Compound & Symmetry & Method & Remark & Result & measured \\
\hline
triclinic O$_{7}$Si$_{2}$Sm$_{2}$ & P$\bar{1}$, no. 2 & r2SCAN & 4f levels left out & energy above the convex hull 0.0 meV/atom; ρ 5.24 g cm⁻³ & density = 5.26 g/cm³ (type F (triclinic), powder, X-ray density) \\
triclinic C$_{9}$H$_{9}$N$_{3}$O$_{2}$ & P$\bar{1}$, no. 2 & r2SCAN+rVV10 & - & energy above the convex hull 352 meV/atom; cohesive energy per atom 4.87 eV atom⁻¹; ρ 1.56 g cm⁻³ & - \\
orthorhombic B$_{2}$MnO$_{5}$Sr & Pbca, no. 61 & r2SCAN+U & - & energy above the convex hull 0.0 meV/atom; ρ 3.94 g cm⁻³ & - \\
orthorhombic LiPRa & Pnma, no. 62 & r2SCAN+rVV10 & - & energy above the convex hull 0.0 meV/atom; cohesive energy per atom 3.28 eV atom⁻¹; ρ 5.33 g cm⁻³; ΔH$_{f}$ (incl. SOC) -0.998 eV atom⁻¹ & - \\